First-principles data

We ran r²SCAN on BaHgO$_2$ [R$\bar{3}$m, rhombohedral] and found that its electron density-of-states effective mass is 0.67 mₑ, its conduction band effective density of states N$_c$ at 300 K is 1.4e+19 cm⁻³, its energy separation between the two lowest conduction bands is 3.62 eV, its valence-band hole effective mass is 1.7 mₑ, its valence band DOS mass is 5.1 mₑ and its 300 K effective density of valence-band states N$_V$ is 2.9e+20 cm⁻³. When KH$_4$C$_2$PO$_6$ [P2$_1$, monoclinic] is calculated with r²SCAN, the electron density-of-states effective mass is 11 mₑ, the conduction band effective density of states N$_c$ at 300 K is 9.7e+20 cm⁻³, the energy separation between the two lowest conduction bands is 0.00 eV, the valence-band hole effective mass is 16 mₑ, the valence band DOS mass is 13 mₑ and the 300 K effective density of valence-band states N$_V$ is 1.1e+21 cm⁻³. When CuSbOS [P4/nmm, tetragonal] is calculated with r²SCAN, the electron density-of-states effective mass is 0.32 mₑ, the conduction band effective density of states N$_c$ at 300 K is 4.5e+18 cm⁻³, the energy separation between the two lowest conduction bands is 0.12 eV, the valence-band hole effective mass is 0.59 mₑ, the valence band DOS mass is 2.3 mₑ and the 300 K effective density of valence-band states N$_V$ is 8.8e+19 cm⁻³. We ran r2SCAN+U+rVV10 on RbInCrCl$_6$ [C2, monoclinic] and found that its electron density-of-states effective mass is 19 mₑ, its conduction band effective density of states N$_c$ at 300 K is 2e+21 cm⁻³, its energy distance to the next-lowest conduction band with the same spin orientation is 0.23 eV, its valence band DOS mass is 18 mₑ, its 300 K effective density of valence-band states N$_V$ is 1.9e+21 cm⁻³ and its splitting between the top valence band and the next same-spin band is 1.05 eV. We ran r2SCAN+rVV10 on Sb2S3 [R-3m] and found that its electron density-of-states effective mass is 0.34 mₑ, its conduction band effective density of states N$_c$ at 300 K is 4.9e+18 cm⁻³, its energy separation between the two lowest conduction bands is 0.81 eV, its valence-band hole effective mass is 0.58 mₑ, its valence band DOS mass is 0.77 mₑ and its 300 K effective density of valence-band states N$_V$ is 1.7e+19 cm⁻³. When C$_{14}$H$_{12}$ClN$_3$OS [P$\bar{1}$, triclinic] is calculated with r2SCAN+rVV10, the electron density-of-states effective mass is 5.0 mₑ, the conduction band effective density of states N$_c$ at 300 K is 2.8e+20 cm⁻³, the energy separation between the two lowest conduction bands is 0.03 eV, the valence band DOS mass is 16 mₑ, the 300 K effective density of valence-band states N$_V$ is 1.5e+21 cm⁻³ and the splitting of the top two valence bands is 0.19 eV. We ran r2SCAN+rVV10 on K$_2$BaHg$_2$Se$_4$ [C2/m, monoclinic] and found that its electron density-of-states effective mass is 0.22 mₑ, its conduction band effective density of states N$_c$ at 300 K is 2.5e+18 cm⁻³, its energy separation between the two lowest conduction bands is 0.66 eV, its valence-band hole effective mass is 1.1 mₑ, its valence band DOS mass is 3.3 mₑ and its 300 K effective density of valence-band states N$_V$ is 1.5e+20 cm⁻³. When LaErS$_3$ [Pnma, orthorhombic] is calculated with r²SCAN, the electron density-of-states effective mass is 0.47 mₑ, the conduction band effective density of states N$_c$ at 300 K is 8.2e+18 cm⁻³, the energy separation between the two lowest conduction bands is 0.14 eV, the valence-band hole effective mass is 1.6 mₑ, the valence band DOS mass is 1.4 mₑ and the 300 K effective density of valence-band states N$_V$ is 4.3e+19 cm⁻³. When ZrW$_2$O$_8$ (zirconium tungstate) [Pmn2$_1$, orthorhombic] is calculated with r²SCAN, the electron density-of-states effective mass is 0.90 mₑ, the conduction band effective density of states N$_c$ at 300 K is 2.1e+19 cm⁻³, the energy separation between the two lowest conduction bands is 0.32 eV, the valence-band hole effective mass is 4.2 mₑ, the valence band DOS mass is 6.7 mₑ and the 300 K effective density of valence-band states N$_V$ is 4.3e+20 cm⁻³. We ran r2SCAN+U on Co$_3$(PO$_4$)$_4$ [P2$_1$/c, monoclinic] and found that its electron density-of-states effective mass is 11 mₑ, its conduction band effective density of states N$_c$ at 300 K is 8.7e+20 cm⁻³, its energy distance to the next-lowest conduction band with the same spin orientation is 0.00 eV, its valence-band hole effective mass is 11 mₑ, its valence band DOS mass is 6.1 mₑ and its 300 K effective density of valence-band states N$_V$ is 3.8e+20 cm⁻³. We ran r²SCAN on BaLa$_2$MgO$_5$ [Immm, orthorhombic] and found that its electron density-of-states effective mass is 0.99 mₑ, its conduction band effective density of states N$_c$ at 300 K is 2.5e+19 cm⁻³, its energy separation between the two lowest conduction bands is 1.78 eV, its valence-band hole effective mass is 3.1 mₑ, its valence band DOS mass is 5.2 mₑ and its 300 K effective density of valence-band states N$_V$ is 2.9e+20 cm⁻³. We ran r2SCAN+rVV10 on RbAgHCl$_3$ [C2/m, monoclinic] and found that its electron density-of-states effective mass is 0.71 mₑ, its conduction band effective density of states N$_c$ at 300 K is 1.5e+19 cm⁻³, its energy separation between the two lowest conduction bands is 1.03 eV, its valence-band hole effective mass is 1.8 mₑ, its valence band DOS mass is 2.4 mₑ and its 300 K effective density of valence-band states N$_V$ is 9.3e+19 cm⁻³. We ran r2SCAN+rVV10 on Rb4CuAgAs2 [C2/m] and found that its electron density-of-states effective mass is 0.60 mₑ, its conduction band effective density of states N$_c$ at 300 K is 1.2e+19 cm⁻³, its energy separation between the two lowest conduction bands is 0.03 eV, its valence-band hole effective mass is 3.8 mₑ, its valence band DOS mass is 3.8 mₑ and its 300 K effective density of valence-band states N$_V$ is 1.8e+20 cm⁻³. When AuF$_3$ (gold(III) fluoride) [R$\bar{3}$c, rhombohedral] is calculated with r²SCAN, the electron density-of-states effective mass is 2.6 mₑ, the conduction band effective density of states N$_c$ at 300 K is 1e+20 cm⁻³, the energy distance to the next-lowest conduction band with the same spin orientation is 1.75 eV, the valence-band hole effective mass is 0.29 mₑ, the valence band DOS mass is 3.2 mₑ and the 300 K effective density of valence-band states N$_V$ is 1.5e+20 cm⁻³. We ran r2SCAN+rVV10 on C16H12N2S [P-1] and found that its electron density-of-states effective mass is 5.2 mₑ, its conduction band effective density of states N$_c$ at 300 K is 3e+20 cm⁻³, its energy separation between the two lowest conduction bands is 0.17 eV, its valence-band hole effective mass is 10 mₑ, its valence band DOS mass is 12 mₑ and its 300 K effective density of valence-band states N$_V$ is 9.8e+20 cm⁻³. When Na$_4$Ni$_7$(PO$_4$)$_6$ [Cm, monoclinic] is calculated with r2SCAN+U, the electron density-of-states effective mass is 17 mₑ, the conduction band effective density of states N$_c$ at 300 K is 1.8e+21 cm⁻³, the energy distance to the next-lowest conduction band with the same spin orientation is 0.09 eV, the valence-band hole effective mass is 8.1 mₑ, the valence band DOS mass is 6.0 mₑ and the 300 K effective density of valence-band states N$_V$ is 3.7e+20 cm⁻³. We ran r²SCAN on LiBaErS3 [Cmcm] and found that its electron density-of-states effective mass is 0.52 mₑ, its conduction band effective density of states N$_c$ at 300 K is 9.4e+18 cm⁻³, its energy separation between the two lowest conduction bands is 0.69 eV, its valence-band hole effective mass is 0.96 mₑ, its valence band DOS mass is 1.3 mₑ and its 300 K effective density of valence-band states N$_V$ is 3.8e+19 cm⁻³. When Ba3SnAs4 [Pnma] is calculated with r2SCAN+rVV10, the electron density-of-states effective mass is 2.0 mₑ, the conduction band effective density of states N$_c$ at 300 K is 7e+19 cm⁻³, the energy separation between the two lowest conduction bands is 0.00 eV, the valence-band hole effective mass is 0.46 mₑ, the valence band DOS mass is 0.89 mₑ and the 300 K effective density of valence-band states N$_V$ is 2.1e+19 cm⁻³. We ran r2SCAN+rVV10 on Na$_2$Ag$_2$ThTe$_4$ [C2/m, monoclinic] and found that its electron density-of-states effective mass is 0.65 mₑ, its conduction band effective density of states N$_c$ at 300 K is 1.3e+19 cm⁻³, its energy separation between the two lowest conduction bands is 0.93 eV, its valence-band hole effective mass is 0.51 mₑ, its valence band DOS mass is 0.86 mₑ and its 300 K effective density of valence-band states N$_V$ is 2e+19 cm⁻³. When C$_{10}$H$_{20}$O$_6$ [P2$_1$, monoclinic] is calculated with r2SCAN+rVV10, the electron density-of-states effective mass is 2.3 mₑ, the conduction band effective density of states N$_c$ at 300 K is 8.8e+19 cm⁻³, the energy separation between the two lowest conduction bands is 0.40 eV, the valence-band hole effective mass is 5.4 mₑ, the valence band DOS mass is 11 mₑ and the 300 K effective density of valence-band states N$_V$ is 9.1e+20 cm⁻³. When AgCuGa2O4 [P-6m2] is calculated with r²SCAN, the electron density-of-states effective mass is 0.49 mₑ, the conduction band effective density of states N$_c$ at 300 K is 8.5e+18 cm⁻³, the energy separation between the two lowest conduction bands is 1.65 eV, the valence-band hole effective mass is 3.2 mₑ, the valence band DOS mass is 10 mₑ and the 300 K effective density of valence-band states N$_V$ is 8.1e+20 cm⁻³. When LaCeSe$_2$F$_2$ [P4mm, tetragonal] is calculated with r²SCAN, the electron density-of-states effective mass is 0.39 mₑ, the conduction band effective density of states N$_c$ at 300 K is 6.1e+18 cm⁻³, the energy distance to the next-lowest conduction band with the same spin orientation is 0.16 eV, the energy of the opposite-spin conduction band minimum above the CBM is 0.11 eV, the valence-band hole effective mass is 6.8 mₑ and the valence band DOS mass is 4.7 mₑ. We ran r2SCAN+rVV10 on C$_{14}$H$_{16}$N$_2$OPd [P$\bar{1}$, triclinic] and found that its electron density-of-states effective mass is 9.4 mₑ, its conduction band effective density of states N$_c$ at 300 K is 7.2e+20 cm⁻³, its energy separation between the two lowest conduction bands is 0.12 eV, its valence band DOS mass is 19 mₑ, its 300 K effective density of valence-band states N$_V$ is 2e+21 cm⁻³ and its splitting of the top two valence bands is 0.00 eV. When K2TiOSe2 [C2/m] is calculated with r2SCAN+rVV10, the electron density-of-states effective mass is 7.4 mₑ, the conduction band effective density of states N$_c$ at 300 K is 5e+20 cm⁻³, the energy separation between the two lowest conduction bands is 0.05 eV, the valence-band hole effective mass is 2.2 mₑ, the valence band DOS mass is 3.1 mₑ and the 300 K effective density of valence-band states N$_V$ is 1.4e+20 cm⁻³. We ran r2SCAN+rVV10 on Cs$_2$Li$_2$SiS$_4$ [P$\bar{1}$, triclinic] and found that its electron density-of-states effective mass is 0.58 mₑ, its conduction band effective density of states N$_c$ at 300 K is 1.1e+19 cm⁻³, its energy separation between the two lowest conduction bands is 0.63 eV, its valence-band hole effective mass is 2.8 mₑ, its valence band DOS mass is 3.0 mₑ and its 300 K effective density of valence-band states N$_V$ is 1.3e+20 cm⁻³. We ran r²SCAN on rhombohedral MgNa2GeCl6 [R3] and found that its electron density-of-states effective mass is 2.4 mₑ, its conduction band effective density of states N$_c$ at 300 K is 9.1e+19 cm⁻³, its energy separation between the two lowest conduction bands is 0.46 eV, its valence-band hole effective mass is 6.4 mₑ, its valence band DOS mass is 13 mₑ and its 300 K effective density of valence-band states N$_V$ is 1.2e+21 cm⁻³. When C$_4$H$_8$N$_{10}$O$_6$ [P2$_1$/c, monoclinic] is calculated with r2SCAN+rVV10, the electron density-of-states effective mass is 13 mₑ, the conduction band effective density of states N$_c$ at 300 K is 1.2e+21 cm⁻³, the energy separation between the two lowest conduction bands is 0.00 eV, the valence-band hole effective mass is 5.9 mₑ, the valence band DOS mass is 11 mₑ and the 300 K effective density of valence-band states N$_V$ is 9e+20 cm⁻³. When Li2NiH6 [Fm-3m] is calculated with r²SCAN, the electron density-of-states effective mass is 1.0 mₑ, the conduction band effective density of states N$_c$ at 300 K is 2.6e+19 cm⁻³, the energy separation between the two lowest conduction bands is 4.44 eV, the valence-band hole effective mass is 0.79 mₑ, the valence band DOS mass is 5.0 mₑ and the 300 K effective density of valence-band states N$_V$ is 2.8e+20 cm⁻³. When C$_{13}$H$_{13}$N [P2$_1$, monoclinic] is calculated with r2SCAN+rVV10, the electron density-of-states effective mass is 16 mₑ, the conduction band effective density of states N$_c$ at 300 K is 1.7e+21 cm⁻³, the energy separation between the two lowest conduction bands is 0.00 eV, the valence-band hole effective mass is 7.1 mₑ, the valence band DOS mass is 9.4 mₑ and the 300 K effective density of valence-band states N$_V$ is 7.2e+20 cm⁻³. When NaCrW$_2$O$_8$ [P2/c, monoclinic] is calculated with r2SCAN+U, the electron density-of-states effective mass is 3.2 mₑ, the conduction band effective density of states N$_c$ at 300 K is 1.4e+20 cm⁻³, the energy distance to the next-lowest conduction band with the same spin orientation is 0.12 eV, the valence-band hole effective mass is 17 mₑ, the valence band DOS mass is 17 mₑ and the 300 K effective density of valence-band states N$_V$ is 1.8e+21 cm⁻³. We ran r2SCAN+rVV10 on C6H8Li2O10S2 [P-1] and found that its electron density-of-states effective mass is 13 mₑ, its conduction band effective density of states N$_c$ at 300 K is 1.2e+21 cm⁻³, its energy separation between the two lowest conduction bands is 0.00 eV, its valence-band hole effective mass is 12 mₑ, its valence band DOS mass is 10 mₑ and its 300 K effective density of valence-band states N$_V$ is 8.5e+20 cm⁻³. When Ba2Ir3O8 [C2/m] is calculated with r²SCAN, the electron density-of-states effective mass is 7.3 mₑ, the conduction band effective density of states N$_c$ at 300 K is 4.9e+20 cm⁻³, the energy distance to the next-lowest conduction band with the same spin orientation is 0.05 eV, the valence-band hole effective mass is 3.1 mₑ, the valence band DOS mass is 4.6 mₑ and the 300 K effective density of valence-band states N$_V$ is 2.5e+20 cm⁻³.